compound & symmetry & theory & remark & result \\
\hline
Ta$_3$Nb$_4$Co$_6$ & R$\bar{3}$m & r²SCAN & - & volume of the unit cell (hexagonal axes) 548.8 Å³; number of atoms in the cell 39 \\
BaAg$_2$BSe$_4$ & I$\bar{4}$2m & r²SCAN & - & volume of the unit cell (16 atoms) 377.4 Å³ \\
MnRuAs & P$\bar{6}$2m & GGA-PBE & - & volume of the unit cell (9 atoms) 133.4 Å³ \\
ReCoP & Pnma & CHGNet 0.3.0 (machine-learned potential) & doubtful: it relaxed to a cell whose proportions differ from the given one's by over 8% & volume of the unit cell 145.9 Å³; number of atoms in the cell 12 \\
Sr$_2$Rh$_4$ZnSn$_3$ & P$\bar{4}$m2 & r²SCAN & - & volume of the unit cell 213.9 Å³; number of atoms in the cell 10 \\
tantalum & Im$\bar{3}$m & AM05 & - & volume of the unit cell (2 atoms) 35.28 Å³; volume per atom 17.64 Å³ \\
Fe2Co & P-3m1 & SevenNet-l3i5 (machine-learned potential) & - & volume of the unit cell (6 atoms) 70.37 Å³; volume per atom 11.73 Å³ \\
Li13Ag3Co16C64O64 & R3m & r²SCAN & - & volume of the unit cell (hexagonal axes, Z = 3) 8318 Å³ \\
Ge4SSe2Te & P4mm & r²SCAN & - & volume of the unit cell (8 atoms) 188.5 Å³; volume per atom 23.56 Å³ \\
Ca5Sn3F & I4/mcm & r²SCAN & - & volume of the unit cell 997.6 Å³; number of formula units Z 4; volume per atom 27.71 Å³ \\
BeZnSeTe & R3m & HSE06 & - & volume of the unit cell (hexagonal axes, 24 atoms) 550.0 Å³ \\
V$_5$Pd & P4/mmm & r²SCAN & - & volume of the unit cell (6 atoms) 81.32 Å³ \\